First-principles data

Q: What does r2SCAN+rVV10 give for C16H18Br2N2NiO2S4 in #2?
A: The avg. Bader charge (N) is -1.31 e, the avg. Bader charge (H) is 0.06 e, the avg. Bader charge (Ni) is 0.98 e, the avg. Bader charge (C) is 0.19 e, the avg. Bader charge (O) is -1.14 e and the avg. Bader charge (S) is -0.04 e.

Task: estimate the r2SCAN meta-GGA result for the Zr-Cu-Au-Al compound Zr3Cu2AuAl3 in #189.
Answer: avg. Bader charge (Zr) 1.47 e, avg. Bader charge (Cu) -2.17 e, avg. Bader charge (Au) -3.29 e and avg. Bader charge (Al) 1.08 e

Q: What does r2SCAN meta-GGA give for the Hf-Zr-Zn compound Hf3ZrZn4 in #123?
A: The avg. Bader charge (Hf) is 1.07 e, the avg. Bader charge (Zr) is 1.08 e and the avg. Bader charge (Zn) is -1.07 e.

Task: estimate the r2SCAN+U+rVV10 result for SrFe2Cl8 in C2/c.
Answer: avg. Bader charge (Sr) 1.65 e, avg. Bader charge (Fe) 1.60 e and avg. Bader charge (Cl) -0.61 e

Task: estimate the r2SCAN+rVV10 result for yttrium protactinium selenide (YPaSe4) in #12.
Answer: avg. Bader charge (Y) 1.96 e, avg. Bader charge (Pa) 2.17 e and avg. Bader charge (Se) -1.03 e

Task: estimate the r2SCAN meta-GGA result for the Y-Ni-Ag compound Y6Ni2Ag in #71.
Answer: avg. Bader charge (Y) 1.07 e, avg. Bader charge (Ni) -2.00 e and avg. Bader charge (Ag) -2.39 e

Q: What does r2SCAN meta-GGA give for the Pd-Pt compound PdPt7 in #225?
A: The avg. Bader charge (Pd) is 0.19 e and the avg. Bader charge (Pt) is -0.03 e.

Q: What does r2SCAN meta-GGA give for the Ga-Sn compound GaSn in #221?
A: The avg. Bader charge (Ga) is -0.02 e and the avg. Bader charge (Sn) is 0.02 e.